Ga2AlPSb2 in Imm2, no. 44
functional: r2SCAN
formation energy from the elements: -0.31 eV per atom

Ba4PdAu intermetallic in C2/c, no. 15
functional: r²SCAN+rVV10
nearest-neighbour Ba–Pd distance: 3.10 Å
nearest-neighbour Ba–Au distance: 3.20 Å

LiMg2Ga in Fm-3m
functional: r²SCAN+SOC
remark: The undoped crystal's own electrons and holes change the coefficient by 10 μV/K or more up to 10²¹ per cm³ at 300 K, up to 10²¹ at 600 K and up to 10²¹ at 900 K, and the second set's often at heavier doping and lower temperature too. Those values, of which some even have their sign reversed, hang on the overlap, and on giving electrons and holes the same relaxation time. r2SCAN can close a real gap. HSE06 gives these bands no gap
intrinsic Seebeck coefficient at 300 K: -1 uV/K
intrinsic Seebeck coefficient at 600 K: -2 uV/K
intrinsic Seebeck coefficient at 900 K: -3 uV/K

Re(0001) on Li3PO4(110) (lithiophosphate structure)
functional: r²SCAN+rVV10
remark: this method failed a lab check: a work of adhesion's change between two substrates
work of separation: 0.730 J m⁻²
work of adhesion (limited to the metal's work of cohesion): 0.728 J m⁻²
Young's contact angle: 141 °

infinite-layer SrFeO2 in P4/mmm
functional: r²SCAN+U
rms vibrational amplitude of strontium in the c direction at 298 K: 0.075 Å
square root of the mean-square displacement (MSD) of Sr along an axis normal to c at 298 K: 0.077 Å
rms vibrational amplitude of iron in the c direction at 298 K: 0.083 Å
square root of the mean-square displacement (MSD) of Fe along an axis normal to c at 298 K: 0.064 Å
rms vibrational amplitude of oxygen in the c direction at 298 K: 0.111 Å
square root of the mean-square displacement (MSD) of O along an axis normal to c at 298 K: 0.075 Å

Sr3SnSe4 (strontium tin selenide) in P4/mmm, no. 123
functional: r²SCAN+SOC
remark: The undoped crystal's own electrons and holes change the coefficient by 10 μV/K or more up to 10¹⁸ per cm³ at 900 K, and the second set's often at heavier doping and lower temperature too. Those values hang on the gap, and on giving electrons and holes the same relaxation time. r2SCAN usually makes a gap too narrow. HSE06 gives these bands a gap of 0.96 eV
relaxation-time-normalized electrical conductivity of the undoped crystal parallel to the a axis at 600 K: 0.011 ×10¹⁸ per Ω m s
relaxation-time-normalized electrical conductivity of the undoped crystal parallel to the a axis at 900 K: 0.19 ×10¹⁸ per Ω m s
undoped conductivity σ along lattice vector c divided by scattering time τ at 600 K: 2.8e-05 ×10¹⁸ per Ω m s
undoped conductivity σ along lattice vector c divided by scattering time τ at 900 K: 0.00036 ×10¹⁸ per Ω m s

barium zincate (BaZnO2) in Cmcm, no. 63, (010) slab, outermost layer O, subsurface Ba, from the bulk band edges
functional: HSE06
surface EA: 1.80 eV

Bi7Te (bismuth telluride) in P-3m1, no. 164
functional: r²SCAN+rVV10
shear modulus G: 18 GPa
tensile modulus: 46 GPa

beta-chromium(III) phosphate(001) surface in Cmcm, no. 63, outermost layer half a layer of Cr, subsurface O, from the bulk band edges
functional: r²SCAN+U
surface ionization potential: 5.86 eV

NaV5Se8 (sodium vanadium selenide) in Cm, no. 8
functional: r2SCAN
depth of the opposite-spin VBM below the overall VBM: 0.41 eV
energy of the other spin channel's band edge above the conduction band minimum: 0.47 eV

tungsten oxytetrabromide (WOBr4) in I4, no. 79, -0.75% biaxial strain in the (001) plane
functional: r²SCAN+rVV10
E_strained − E_unstrained: 0.395 meV per atom
⟨σ_∥⟩ (tension positive): -0.238 GPa

β-zirconium nitride bromide, substitutional sulfur impurity at the nitrogen site (S_N)
functional: HSE06
(0/+1) charge transition level above the VBM: 2.27 eV
(0/+1) charge transition level below the CBM: 0.10 eV